First-principles data

[r²SCAN+rVV10] Sb2P4O13 in C2/c: linear pressure coefficient of Eg = 34.1 meV/GPa, calculated slope of Eg versus the natural logarithm of volume = -1.36 eV, calculated rate of change of the minimum vertical gap with the natural logarithm of volume = -1.67 eV, K = 39.9 GPa
[MACE-MPA-0 (machine-learned potential)] RuCuZn2 in P4/mmm: GH = 60.80 GPa, Young's modulus E in the Hill approximation = 160.8 GPa, c11 = 212.8 GPa, c12 = 106.2 GPa, c13 = 138.4 GPa, c33 = 169.3 GPa
[DFT-HSE06] K2YPuS4 in P2/m: calculated lowest direct bandgap = 2.06 eV
[DFT-r2SCAN] In2GeS4 in Pnma, temperature: 600 K: frequency at which the normalised accumulated lattice thermal conductivity for 100 nm crystallites reaches 50% = 46 cm^-1, frequency at which the normalised accumulated lattice thermal conductivity for 100 nm crystallites reaches 90% = 105 cm^-1
[WC] Cr2Co2SiGe in P-6m2, 1 + 1 superlattice: DOS near EF (about ±0.4 eV) = 1.094 states/eV per atom, electron spin polarization in an energy window around EF = 26.14 %, largest on-site spin moment = 1.379 μB
[r²SCAN+U] Na4MgNi4O10 in P1: magnetization M = 0.11 μB/atom
[DFT-HSE06] melt-quenched amorphous tin-oxygen (33.3 at.% Sn and 66.7 at.% O), O vacancy, site-averaged, EF at the VBM, chemical potential referenced to molecular O2 (remark: this method failed its lab check; a learned potential made the glass): ΔEf (charge state +2) = -2.66 eV, ΔEf (charge state 0) = 2.57 eV
[DFT-r2SCAN] Pt2NiGe in I4/mcm: intensity reflection coefficient at 450 nm = 60 %, intensity reflection coefficient at 550 nm = 67 %, intensity reflection coefficient at 633 nm = 65 %, intensity reflection coefficient at 650 nm = 64 %
[r²SCAN+rVV10] amorphous Ti13Te87 oxide (remark: a learned potential made the glass): density d = 5.42 g/cm3
[r²SCAN's bands fitted to HSE06's (with spin-orbit coupling)] Zn2TeS in R3m: electronic band gap used (HSE06 hybrid functional, spin-orbit effects included) = 1.00 eV
[DFT-r2SCAN] SrAsO3 in P1: average on-site force constant of Sr = 111 N/m, average on-site force constant of As = 607 N/m, average on-site force constant of O = 235 N/m
[DFT-r2SCAN] CaLaPdGe2 in C2/m: ρλ figure of merit along the worst transport axis = 53.6 ×10⁻¹⁶ Ω m²
[r²SCAN+rVV10 with HSE06 band edges] rhombohedral LaAlO3(10-14) deposited on NaCl(110), coincidence cell 2: valence band step from NaCl to LaAlO3 = 0.348 eV, conduction band step from NaCl to LaAlO3 = -1.09 eV
[DFT-HSE06] AcRh2O6 in P-31m: calculated E_gap = 0.47 eV
[DFT-r2SCAN] MnNi4 in Cmmm, (100) slab: electron work function = 4.61 eV
[r²SCAN+rVV10] Cu3ReCl2F6 in C2/m: PDOS(EF) of copper 3d orbitals per eV per atom of Cu = 0.89, PDOS(EF) of rhenium 5d orbitals per eV per atom of Re = 0.38, PDOS(EF) of chlorine 3p orbitals per eV per atom of Cl = 0.096, PDOS(EF) of fluorine 2p orbitals per eV per atom of F = 0.085
[DFT-r2SCAN] ScZrCoIr in F-43m: formation energy = -0.75 eV atom⁻¹
[DFT-r2SCAN] Sc5AsS5 in C2/m: per-atom electron population of the occupied Sc(3d) states = 1.8, per-atom electron population of the occupied As(4s) states = 1.5, As 4s-band center vs. EF (occupied states) = -11.80 eV, per-atom electron population of the occupied As(4p) states = 4.1, As 4p-band center vs. EF (occupied states) = -3.55 eV, per-atom electron population of the occupied S(3p) states = 4.8
[r²SCANh] NbS2Cl2 in C2/m: formation energy = -1.26 eV atom⁻¹
[r²SCAN+rVV10] YSeI in Pmmn: sliding energy barrier = 4.90 meV/Å², sliding energy barrier (higher value if there are two interlayer gaps) = 4.90 meV/Å²
[r²SCAN+U+rVV10] RbCu2ZrCl8 in P-1: rubidium electric field gradient (Vzz) = -3.94 ×10²¹ V/m², rubidium electric field gradient (EFG) asymmetry parameter = 0.30, magnitude of the Rb quadrupole coupling constant = 12.7 MHz, maximum rubidium nuclear quadrupole resonance (NQR) frequency = 6.46 MHz, copper electric field gradient (Vzz) = -6.79 ×10²¹ V/m², copper electric field gradient (EFG) asymmetry parameter = 0.38
[DFT-r2SCAN] TbNi10Si2 in P4/nmm: non-4f contribution to the total magnetic moment = 1 μB per formula unit, μ₀M (excl. 4f moments) = 0.077 T, degree of spin polarisation at the Fermi energy in per cent (4f moments omitted) = -33
[DFT-r2SCAN] Y3Mg3CuGe2 in P-62m: magnitude of the Ge quadrupole coupling constant = 24.2 MHz, maximum germanium nuclear quadrupole resonance (NQR) frequency = 4.03 MHz
[DFT-r2SCAN] KLiPbO3 in P21/m: average K Bader charge = 0.86 e, average Li Bader charge = 0.87 e, average Pb Bader charge = 2.02 e, average O Bader charge = -1.25 e
[GFN1-xTB (tight binding)] Nb8Re in I4/mmm, at 4 GPa: V/N = 17.8 Å³/atom
[HSE06 + spin-orbit coupling] AgCdGaTe3 in Cm, electrons: Seebeck coefficient at 300 K and a carrier concentration of 1e+18 cm⁻³ = -199 uV/K, Seebeck coefficient at 300 K and a carrier concentration of 1e+19 cm⁻³ = -70 uV/K, Seebeck coefficient at 300 K and a carrier concentration of 1e+20 cm⁻³ = -61 uV/K
[DFT-r2SCAN] PtZn3 in I4/mmm: ρ_calc = 11.62 g/cm3, mean nearest-neighbour distance = 2.649 Å, lattice parameter along the a axis = 3.746 Å, c-axis lattice parameter = 7.963 Å, average distance between Pt and its 12 nearest neighbours = 2.705 Å
[DFT-r2SCAN] NbCo4Au in F-43m: Fermi-level DOS including spin-orbit effects = 1.02 per eV per atom
[DFT-r2SCAN] Hf2TaNi in P4/mmm: g(EF) = 0.67 per eV per atom
[r²SCAN+D3(BJ)] ε-indium monoselenide, sheared by +2.25% between the [1-100] and [0001] axes: ΔE vs. the undeformed cell = 0.432 meV per atom, shear stress component = 0.210 GPa
[r²SCAN+rVV10 with HSE06 band edges] WSeS/WSe2 vdW heterojunction (remark: this method failed a lab check: barrier for holes): valence band step from WSeS to WSe2 = 0.643 eV
[DFT-r2SCAN] ZrNi9Sb2 in P4/mmm: magnitude of the Sb quadrupole coupling constant = 28.2 MHz, maximum antimony nuclear quadrupole resonance (NQR) frequency = 8.47 MHz